First-principles data

Task: estimate the r2SCAN+rVV10 with HSE06 band edges result for antisite selenium on the sulfur sublattice (Se_S) in As2Se2S (space group C2/m, No. 12).
Answer: (2−/0) CTL above the VBM 0.85 eV and (2−/0) CTL below the CBM 0.26 eV

Q: What does r²SCAN give for TiRuAl (space group Cmcm, No. 63)?
A: The wavelength of the reflectance dip is 450 nm and the dip reflectivity R_dip is 48 %.